Computed values

Calculations on orthorhombic Cs2Hg3Se4 [Ibam] with the study of doping limits (r²SCAN+rVV10, against HSE06's band edges) yield a n-type doping limit below the conduction-band bottom of 0.44 eV and a p-type doping limit above the valence-band top of 0.45 eV.

With r²SCAN+U, we obtain for rhombohedral Mg2CoF6 [R3] (T/K = 300) a lattice thermal conductivity (a) of 6.3 W/(m K), a lattice thermal conductivity (b) of 6.3 W/(m K) and a lattice thermal conductivity (c) of 5.8 W/(m K).

With r²SCAN+rVV10, we obtain for monoclinic Rb3Ce2NpS6 [C2/m] a sizes of spin moments (with spin-orbit coupling, Ce) of 1.00 μB, a sizes of spin moments (with spin-orbit coupling, Np) of 3.51 μB and a net spin moment (with spin-orbit coupling) of 5.86 μB per formula unit.

Calculations on the (001) surface of ScIrAl2 [Cmcm] (3.5 Å film) with HSE yield a calculated band gap of 0.0 eV.

Calculations on orthorhombic KPbPS4 [Pnma] with HSE yield an electronic permittivity of 4.84, a refractive index of 2.20, a birefringence of 0.330, a reflectance below the gap of 0.140 and an electronic polarisability of 23.9 Å³ per formula unit.

With HISS, we obtain for trigonal Pb2CoZnO2Se2 [P3m1] (remark: not the ground state) a lowest optical phonon at the zone centre (negative if imaginary) of 31.74 cm⁻¹.

Calculations on As_{Si} in tetragonal MgHgSi2P4 [I-4] (Wyck. 2d, x/a = 0, y/b = 0.5, z/c = 0.75) with r²SCAN with HSE06 band edges yield a transition level above valence band (+1/0) of 1.60 eV, a transition level below conduction band (+1/0) of 0.60 eV, a transition level above valence band (0/-1) of 1.86 eV and a transition level below conduction band (0/-1) of 0.34 eV.

With r²SCAN+rVV10, we obtain for HgZnSn2P4 [I-42m] a volume of 24 Å³ per atom.

Calculations on CoGaAl2 [Cmcm] with r²SCAN yield a phonon-limited resistivity at 300 K of 20 μΩ cm.

With v2-sregTM, we obtain for neutral Ti_{Al} in tetragonal Ti2IrRhNi2Al2 [P-4m2] (supercell of 32 atoms) a density of states within about 0.4 eV of the Fermi level of 0.800 states/eV per atom.

Calculations on rhombohedral GaGeBi2 [R-3m] with r²SCAN+rVV10 yield a formation energy of 0.1 eV per atom.

Calculations on S_{Sb} in monoclinic Al6P5Sb [C2] (on 1 of 4 sublattice sites) with optB88-vdW (remark: doubtful: it includes the strain energy of another functional's geometry) yield a substitution energy of -1.2 eV.

With r²SCAN, we obtain for tetragonal SrCa2F6 [I4/mmm] (T/K = 300) a frequency below which heat is carried (50%) of 86 cm-1 and a frequency below which heat is carried (90%) of 244 cm-1.

Calculations on monoclinic Pb2Mn2S3Te [Pm] with HSE (remark: not the ground state) yield a volume of 29 Å³ per atom.

With r²SCAN, we obtain for monoclinic Mg8Sn2Si [C2/m] a mean interband ε2 from 800 to 2500 nm of 34.

Calculations on neutral V_{As} (site 1 of 2) in orthorhombic Sn4As3S [Cmmm] (32-atom supercell, referenced to the pure elements) with GGA-PBEsol (remark: doubtful) yield a formation energy of 0.7 eV.